Calculated properties

At the r²SCAN+U+rVV10 level, CrF7V in P-1, no. 2 shows a largest atomic moment of 2.23 μB, a magnetisation of 0.00 T and a lead of parallel spins over the best other order of -3 meV per magnetic atom. According to r²SCAN+rVV10, MnNi4 in Cmmm, no. 65 has a largest atomic moment of 3.51 μB, a magnetisation of 1.34 T, a size of the spin polarisation at Fermi level of 44 % and a lead of parallel spins over the best other order of 32 meV per magnetic atom. As measured, Ni0.8Mn0.2 (alloy) has an ordered moment of 0.98 μB (for Mn, 96 K, in 20 kOe field, neutron diffuse scattering) and a saturation moment per atom of 0.43 μB (96 K, at elevated temperature, not extrapolated to 0 K, magnetization). At the r2SCAN level, Ta17Ti8W7 in Fm-3m, no. 225 shows a largest atomic moment of 0.83 μB, a magnetisation of 0.14 T and a size of the spin polarisation at Fermi level of 7 %. According to r2SCAN, TiTa2AgZnSn2Ge in Cm (remark: the magnetic order is undecided) has a largest atomic moment of 0.33 μB, a magnetisation of 0.01 T, a size of the spin polarisation at Fermi level of 6 % and a lead of parallel spins over the best other order of 1 meV per magnetic atom.